First-principles data

According to r2SCAN, CaIrZnIn [Cmc21] has a formation energy of -0.45 eV/atom.
According to r²SCAN+rVV10, Tl2HgPaBr6 [No. 1] has an energy above hull of 80 meV/atom, a cohesive energy of 3.30 eV/atom, a density of 6.08 g/cm³ and a formation energy with spin-orbit coupling of -1.139 eV/atom.
At the r²SCAN+rVV10 level, P21/m HfTe3(001) on P4/nmm LaOF(100) (remark: this method failed a lab check: work of separation) shows a work of separation of 0.35 J/m².
At the r2SCAN level, Mg2Pt9Bi [No. 123] shows a reflectance (450 nm) of 61 %, a reflectance (550 nm) of 64 %, a reflectance (633 nm) of 64 % and a reflectance (650 nm) of 64 %.
At the r²SCAN+D3(BJ) level, In2SeS [P-6m2] shows a volume of 28.0 Å³/atom.
According to r2SCAN, Zr3FeZn2 [No. 123] has a log moment slope with log volume of 2.69 and a hydrostatic bulk modulus of 111 GPa.
According to r²SCAN+rVV10, Ba2SiTe4 [No. 11] has a mean Bader charge (Ba) of 1.44 e, a mean Bader charge (Si) of 0.97 e and a mean Bader charge (Te) of -0.96 e.
According to r²SCAN+rVV10, Rb2PtSe2 [Immm] has a highest phonon frequency of 230 cm-1, a highest longitudinal phonon frequency at gamma of 230 cm-1, a mean phonon frequency of 114 cm-1, a Debye temperature of the mean phonon frequency of 219 K, a widest phonon gap of 26 cm-1 and a zero point energy of 21.2 meV/atom.
At the r2SCAN level, Nb7Co6 [No. 166] shows a Curie Weiss temperature of -182 K.
According to r²SCAN+rVV10, Cu5AgP2 [P4/nmm] has a net magnetic moment of 0.00 μB/atom.
According to PBEsol, Pd2AgSn [No. 123] (lattice fixed to that of Au2AgSn) has a density of states within about 0.2 eV of the Fermi level of 0.422 states/eV per atom.
According to HSE06 + spin-orbit coupling, holes in Sr2NCl [No. 166] (remark: The holes are so heavy that they may hop rather than move in bands, which the calculation assumes) has a Seebeck coefficient at 600 K (doping 1e+18 per cm³) of 941 μV/K, a Seebeck coefficient at 600 K (doping 1e+19 per cm³) of 743 μV/K, a Seebeck coefficient at 600 K (doping 1e+20 per cm³) of 545 μV/K and a Seebeck coefficient at 600 K (doping 1e+21 per cm³) of 348 μV/K.
According to r²SCAN with HSE06 band edges, Zr substituting for La in La3Mo4O16F [No. 2] (on the 2i (0.22, 0.72, 0.38) site) (remark: further charges may be stable) has a transition level above valence band (+1/0) of 3.79 eV and a transition level below conduction band (+1/0) of 1.30 eV.
According to r2SCAN, Sc4NTe3 [No. 65] has a net spin moment (with spin-orbit coupling) of 0.48 μB per formula unit.
According to r2SCAN, La2Mn12P7 [P-6] has a mean Bader basin volume (La) of 19.6 Å³, a mean Bader basin volume (Mn) of 11.9 Å³ and a mean Bader basin volume (P) of 19.2 Å³.
According to r2SCAN, ScHfGa3 [No. 63] has a states at Fermi level with spin-orbit coupling of 0.40 per eV per atom.
At the r²SCAN with HSE06 band edges level, α-FeSi2 deposited on c-BN(001) (remark: this method failed its lab check) shows an electron barrier of 3.62 eV and a hole barrier of 2.16 eV.
According to PBEsol, Be2SnZn2Te5 [No. 44] has a lowest optical phonon at the zone centre (negative if imaginary) of 16.45 cm⁻¹.
At the r2SCAN level, MgCdGa4S8 [P-4] shows a distance to the next valence band of 0.00 eV.
According to r²SCAN+rVV10, Cs2Rb2KCuSb2 [No. 166] has an electron density of states mass of 0.24 m_e, an effective density of conduction states at 300 K of 2.9e+18 per cm³, a distance to the next conduction band of 0.61 eV, a hole mass of 3.5 m_e, a hole density of states mass of 8.0 m_e and an effective density of valence states at 300 K of 5.6e+20 per cm³.
At the r2SCAN level, Y2AuGe [No. 38] shows an elastic constant (C44) of 37.5 GPa, an elastic constant (C55) of 60.3 GPa and an elastic constant (C66) of 70.2 GPa.
At the rev-vdW-DF2 level, PS2 [C2] (remark: doubtful: it relaxed to a cell whose proportions differ from the given one's by over 8%) shows a formation energy of -0.20 eV/atom.
At the HSE06 level, the (10-10) surface plane of Mg2NiSi [No. 194] (3.5 Å thick layer) shows a work function of 2.58 eV.
At the r2SCAN level, NO3Br [P212121] shows a powder d of 0.84 pm/V, a largest d with pump and harmonic polarised alike of 1.15 pm/V and a Miller ratio of 0.052 pm/V.
According to OFR2, Ti5Cr [No. 2] has a volume of 15.9 Å³/atom.
At the r2SCAN level, a random solid solution of Gd0.5Sc0.5AlO3 [No. 62] shows a volume of 9.9 Å³/atom.
According to r2SCAN, the (101) surface plane of GaTi4SbO12 [No. 10] has a surface ionization energy of 7.93 eV.
At the r²SCAN+U level, Cs2MnNb6Cl18 [No. 148] shows a formation energy of -1.69 eV/atom.
At the r2SCAN level, Ta2O5 [No. 8] shows an elastic constant (C46) of 6.9 GPa.
According to r²SCAN+rVV10, PtCoO2(01-12) (R-3m)/Cu(111) (Fm-3m), lattice match 3 has a work of separation of 2.28 J/m², a shortest distance across of 1.97 Å and a contact potential of 0.235 eV.
According to r2SCAN, Nb3Ge2Sn [P3m1] has a volume of 21.7 Å³/atom.
According to r²SCAN+DMFT at 600 K with a fixed double counting, Cr3AlC2 [No. 194] (double counting: fixed, bands: r2scan, kelvin: 600) has a magnetic ions' share of the states at the poorer edge of the gap by DMFT, taken as 0 if there is no gap or a wide band sets it of 0.00 %.